Simulation summary

compound	symmetry	case	method	remark	result
cadmium orthostannate	Pbam, #55	valence-band holes	r²SCAN + spin-orbit coupling	The undoped crystal's own electrons and holes change the coefficient by 10 μV/K or more up to 10¹⁸ per cm³ at 900 K, and the second set's often at heavier doping and lower temperature too. Those values hang on the gap, and on giving electrons and holes the same relaxation time. r2SCAN usually makes a gap too narrow. HSE06 gives these bands a gap of 2.05 eV	Seebeck coefficient at 600 K (doping 1e+18 per cm³) 810 μV/K; Seebeck coefficient at 600 K (doping 1e+19 per cm³) 612 μV/K; Seebeck coefficient at 600 K (doping 1e+20 per cm³) 413 μV/K; Seebeck coefficient at 600 K (doping 1e+21 per cm³) 216 μV/K
CaZnPb	P6₃mc, #186	n-type carriers	HSE06 + spin-orbit coupling	-	Seebeck coefficient at 600 K (doping 1e+18 per cm³) -42 μV/K; Seebeck coefficient at 600 K (doping 1e+19 per cm³) -43 μV/K; Seebeck coefficient at 600 K (doping 1e+20 per cm³) -46 μV/K; Seebeck coefficient at 600 K (doping 1e+21 per cm³) -46 μV/K
Ta₂Ni₃S₈	Pbam, #55	n-type carriers	HSE06 + spin-orbit coupling	-	Seebeck coefficient at 600 K (doping 1e+18 per cm³) -637 μV/K; Seebeck coefficient at 600 K (doping 1e+19 per cm³) -440 μV/K; Seebeck coefficient at 600 K (doping 1e+20 per cm³) -246 μV/K; Seebeck coefficient at 600 K (doping 1e+21 per cm³) -69 μV/K
CaSb₄Te₇	P3̄m1, #164	n-type carriers	HSE06 + spin-orbit coupling	-	Seebeck coefficient at 600 K (doping 1e+19 per cm³) -141 μV/K; Seebeck coefficient at 600 K (doping 1e+20 per cm³) -49 μV/K
HfGe₂O₆	C2/c, #15	valence-band holes	r²SCAN + spin-orbit coupling	-	Seebeck coefficient at 600 K (doping 1e+18 per cm³) 773 μV/K; Seebeck coefficient at 600 K (doping 1e+19 per cm³) 575 μV/K; Seebeck coefficient at 600 K (doping 1e+20 per cm³) 377 μV/K; Seebeck coefficient at 600 K (doping 1e+21 per cm³) 186 μV/K
Ag₂SiTe₃	Cc, #9	valence-band holes	r²SCAN + spin-orbit coupling	The undoped crystal's own electrons and holes change the coefficient by 10 μV/K or more up to 10¹⁸ per cm³ at 600 K and up to 10¹⁹ at 900 K, and the second set's often at heavier doping and lower temperature too. Those values hang on the gap, and on giving electrons and holes the same relaxation time. r2SCAN usually makes a gap too narrow. HSE06 gives these bands a gap of 0.94 eV	Seebeck coefficient at 600 K (doping 1e+18 per cm³) 566 μV/K; Seebeck coefficient at 600 K (doping 1e+19 per cm³) 387 μV/K; Seebeck coefficient at 600 K (doping 1e+20 per cm³) 214 μV/K; Seebeck coefficient at 600 K (doping 1e+21 per cm³) 82 μV/K
ordered Hg₀.₅Zn₀.₅Se	Pna2₁, #33	n-type carriers	r²SCAN + spin-orbit coupling	The undoped crystal's own electrons and holes change the coefficient by 10 μV/K or more up to 10¹⁸ per cm³ at 900 K, and the second set's often at heavier doping and lower temperature too. Those values hang on the gap, and on giving electrons and holes the same relaxation time. r2SCAN usually makes a gap too narrow. HSE06 gives these bands a gap of 0.97 eV	Seebeck coefficient at 600 K (doping 1e+18 per cm³) -235 μV/K; Seebeck coefficient at 600 K (doping 1e+19 per cm³) -94 μV/K
CdIn₄P₄S	R3m, #160	n-type carriers	r²SCAN + spin-orbit coupling	-	Seebeck coefficient at 600 K (doping 1e+18 per cm³) -287 μV/K; Seebeck coefficient at 600 K (doping 1e+19 per cm³) -121 μV/K
LiH3As2O7	C2/m	holes	r²SCAN + spin-orbit coupling	The holes are so heavy that they may hop rather than move in bands, which the calculation assumes	Seebeck coefficient at 600 K (doping 1e+18 per cm³) 864 μV/K; Seebeck coefficient at 600 K (doping 1e+19 per cm³) 665 μV/K; Seebeck coefficient at 600 K (doping 1e+20 per cm³) 467 μV/K; Seebeck coefficient at 600 K (doping 1e+21 per cm³) 272 μV/K
hexagonal GST-225	P3̄m1, #164	valence-band holes	r²SCAN + spin-orbit coupling	The undoped crystal's own electrons and holes change the coefficient by 10 μV/K or more up to 10¹⁹ per cm³ at 300 K, up to 10²⁰ at 600 K and up to 10²⁰ at 900 K, and the second set's often at heavier doping and lower temperature too. Those values, of which some even have their sign reversed, hang on the gap, and on giving electrons and holes the same relaxation time. r2SCAN usually makes a gap too narrow. HSE06 gives these bands a gap of 0.09 eV	Seebeck coefficient at 600 K (doping 1e+18 per cm³) 19 μV/K; Seebeck coefficient at 600 K (doping 1e+19 per cm³) 33 μV/K; Seebeck coefficient at 600 K (doping 1e+20 per cm³) 89 μV/K; Seebeck coefficient at 600 K (doping 1e+21 per cm³) 20 μV/K
ordered RuSe₀.₅S₁.₅	P2₁, #4	valence-band holes	r²SCAN + spin-orbit coupling	The undoped crystal's own electrons and holes change the coefficient by 10 μV/K or more up to 10¹⁸ per cm³ at 600 K and up to 10²⁰ at 900 K, and the second set's often at heavier doping and lower temperature too. Those values, of which some even have their sign reversed, hang on the gap, and on giving electrons and holes the same relaxation time. r2SCAN usually makes a gap too narrow. HSE06 gives these bands a gap of 1.45 eV	Seebeck coefficient at 600 K (doping 1e+18 per cm³) 468 μV/K; Seebeck coefficient at 600 K (doping 1e+19 per cm³) 641 μV/K; Seebeck coefficient at 600 K (doping 1e+20 per cm³) 448 μV/K; Seebeck coefficient at 600 K (doping 1e+21 per cm³) 254 μV/K
K3Si(NO3)F6	P63/mmc	electrons	r²SCAN + spin-orbit coupling	The electrons are so heavy that they may hop rather than move in bands, which the calculation assumes	Seebeck coefficient at 600 K (doping 1e+18 per cm³) -747 μV/K; Seebeck coefficient at 600 K (doping 1e+19 per cm³) -549 μV/K; Seebeck coefficient at 600 K (doping 1e+20 per cm³) -350 μV/K; Seebeck coefficient at 600 K (doping 1e+21 per cm³) -149 μV/K
alpha-PbO	P4/nmm	holes	HSE06 + spin-orbit coupling	-	Seebeck coefficient at 600 K (doping 1e+18 per cm³) 678 μV/K; Seebeck coefficient at 600 K (doping 1e+19 per cm³) 479 μV/K; Seebeck coefficient at 600 K (doping 1e+20 per cm³) 281 μV/K; Seebeck coefficient at 600 K (doping 1e+21 per cm³) 93 μV/K
Ba₃AlSb₃	Cmce, #64	valence-band holes	HSE06 + spin-orbit coupling	-	Seebeck coefficient at 600 K (doping 1e+18 per cm³) 597 μV/K; Seebeck coefficient at 600 K (doping 1e+19 per cm³) 402 μV/K; Seebeck coefficient at 600 K (doping 1e+20 per cm³) 219 μV/K; Seebeck coefficient at 600 K (doping 1e+21 per cm³) 68 μV/K
In3AlSb4	I-42m	electrons	r²SCAN + spin-orbit coupling	The undoped crystal's own electrons and holes change the coefficient by 10 μV/K or more up to 10¹⁸ per cm³ at 900 K, and the second set's often at heavier doping and lower temperature too. Those values hang on the gap, and on giving electrons and holes the same relaxation time. r2SCAN usually makes a gap too narrow. HSE06 gives these bands a gap of 0.64 eV	Seebeck coefficient at 600 K (doping 1e+18 per cm³) -207 μV/K; Seebeck coefficient at 600 K (doping 1e+19 per cm³) -138 μV/K; Seebeck coefficient at 600 K (doping 1e+20 per cm³) -124 μV/K
CuNbO3	C2/m	electrons	HSE06 + spin-orbit coupling	-	Seebeck coefficient at 600 K (doping 1e+18 per cm³) -764 μV/K; Seebeck coefficient at 600 K (doping 1e+19 per cm³) -566 μV/K; Seebeck coefficient at 600 K (doping 1e+20 per cm³) -367 μV/K; Seebeck coefficient at 600 K (doping 1e+21 per cm³) -160 μV/K
strontium zinc oxide	P3₁21, #152	n-type carriers	r²SCAN + spin-orbit coupling	-	Seebeck coefficient at 600 K (doping 1e+18 per cm³) -460 μV/K; Seebeck coefficient at 600 K (doping 1e+19 per cm³) -265 μV/K; Seebeck coefficient at 600 K (doping 1e+20 per cm³) -101 μV/K
double perovskite Ba₂MgMoO₆	-	n-type carriers	HSE06 + spin-orbit coupling	-	Seebeck coefficient at 600 K (doping 1e+18 per cm³) -712 μV/K; Seebeck coefficient at 600 K (doping 1e+19 per cm³) -514 μV/K; Seebeck coefficient at 600 K (doping 1e+20 per cm³) -318 μV/K; Seebeck coefficient at 600 K (doping 1e+21 per cm³) -139 μV/K
Ga2Si2O7	P21/c	electrons	HSE06 + spin-orbit coupling	-	Seebeck coefficient at 600 K (doping 1e+18 per cm³) -466 μV/K; Seebeck coefficient at 600 K (doping 1e+19 per cm³) -272 μV/K; Seebeck coefficient at 600 K (doping 1e+20 per cm³) -105 μV/K
ZrSe₂S	P2₁/m, #11	valence-band holes	HSE06 + spin-orbit coupling	-	Seebeck coefficient at 600 K (doping 1e+18 per cm³) 731 μV/K; Seebeck coefficient at 600 K (doping 1e+19 per cm³) 532 μV/K; Seebeck coefficient at 600 K (doping 1e+20 per cm³) 335 μV/K; Seebeck coefficient at 600 K (doping 1e+21 per cm³) 147 μV/K
Rb₃ScCl₆	Fm3̄m, #225	n-type carriers	HSE06 + spin-orbit coupling	-	Seebeck coefficient at 600 K (doping 1e+18 per cm³) -783 μV/K; Seebeck coefficient at 600 K (doping 1e+19 per cm³) -585 μV/K; Seebeck coefficient at 600 K (doping 1e+20 per cm³) -386 μV/K; Seebeck coefficient at 600 K (doping 1e+21 per cm³) -186 μV/K
copper zinc tin sulfide	P4̄2c, #112	valence-band holes	HSE06 + spin-orbit coupling	-	Seebeck coefficient at 600 K (doping 1e+18 per cm³) 676 μV/K; Seebeck coefficient at 600 K (doping 1e+19 per cm³) 479 μV/K; Seebeck coefficient at 600 K (doping 1e+20 per cm³) 285 μV/K; Seebeck coefficient at 600 K (doping 1e+21 per cm³) 112 μV/K
Li(NH₃)B₃H₈	Cc, #9	valence-band holes	HSE06 + spin-orbit coupling	The holes are so heavy that they may hop rather than move in bands, which the calculation assumes	Seebeck coefficient at 600 K (doping 1e+18 per cm³) 800 μV/K; Seebeck coefficient at 600 K (doping 1e+19 per cm³) 602 μV/K; Seebeck coefficient at 600 K (doping 1e+20 per cm³) 403 μV/K; Seebeck coefficient at 600 K (doping 1e+21 per cm³) 202 μV/K
Ag₂CuPTe₄	I4̄, #82	n-type carriers	r²SCAN + spin-orbit coupling	The undoped crystal's own electrons and holes change the coefficient by 10 μV/K or more up to 10¹⁹ per cm³ at 300 K, up to 10²⁰ at 600 K and up to 10²⁰ at 900 K, and the second set's often at heavier doping and lower temperature too. Those values, of which some even have their sign reversed, hang on the overlap, and on giving electrons and holes the same relaxation time. r2SCAN can close a real gap. HSE06 gives these bands a gap of 0.37 eV	Seebeck coefficient at 600 K (doping 1e+18 per cm³) 10 μV/K; Seebeck coefficient at 600 K (doping 1e+19 per cm³) -8 μV/K; Seebeck coefficient at 600 K (doping 1e+20 per cm³) -104 μV/K; Seebeck coefficient at 600 K (doping 1e+21 per cm³) -74 μV/K